DFT results

TaFe4Co [F-43m] / r²SCAN + SOC / spin magnetization μ₀M: 1.58 T